Calculated properties

With RPBE, we obtain for a (001)-oriented surface of tetragonal ZnIr3B2 (P4_2/mmc) a DFT-RPBE CH3 adsorption energy of 0.81 eV, a DFT-RPBE adsorption energy E_ads of C of 3.88 eV and an E_ads(C) − E_ads(CH3) (RPBE) of 3.07 eV.
Calculations on the (112) surface of LaRh2Ga2 (P4/nmm) with RPBE yield a DFT-RPBE CH3 adsorption energy of 0.79 eV, a DFT-RPBE adsorption energy E_ads of C of 2.39 eV and an E_ads(C) − E_ads(CH3) (RPBE) of 1.60 eV.